Calculated properties

We ran DFT (PBEsol) on Ir1 Sc4 Zn3 [P4/mmm] and found that its bulk resistivity at room temperature is 37.0 μΩ·cm.
We ran r2SCAN meta-GGA on Fe1 Hf1 Ni1 Zr1 [F-43m] and found that its volume is 16.1 Å³ per atom.